DFT results

crystal; space group; functional; result
Ba2SnSbO6; Fm-3m; TPSS; density of states within about 0.2 eV of the Fermi energy 0.084 states/eV per atom
Ti₃Re; No. 71; r2SCAN; "shear modulus G 78 GPa; modulus of elasticity in tension 199 GPa"
cubic V₃Sb(110)/cubic PbTiO₃(110) stack; -; r²SCAN+rVV10; "minimum interfacial distance 1.85 Å; interface dipole 0.73 eV"
CrPt₅; No. 123; PBEsol+DMFT; "largest screened d-shell local moment in the paramagnetic phase 2.869 Bohr magnetons; largest equal-time local magnetic moment of any d shell 3.281 Bohr magnetons"